First-principles data

Compound	Symmetry	experiment	Theory	Result
Sr6MoW3O18	R3, no. 146	-	r²SCAN	density 6.393 g/cm³; mean distance to the nearest neighbour 2.024 Å; lattice constant a 9.855 Å; lattice constant c 13.54 Å; mean distance from the Sr site to its 12 nearest neighbours 2.847 Å
Li2(NH3)Te	P3m1, no. 156	-	vdW-DF3-opt2	density 2.34 g/cm³; energy above competing phases 25 meV/atom
Sr3Al2O6	P1	-	r²SCAN	density 4.02 g/cm³; energy above competing phases 27 meV/atom; cohesive energy 5.88 eV/atom
calcium orthosilicate	Pna21, no. 33	density 3.158 g/cm³ (α'L, high-temperature polymorph)	r²SCAN	density 3.17 g/cm³; energy above competing phases 21 meV/atom; cohesive energy 6.19 eV/atom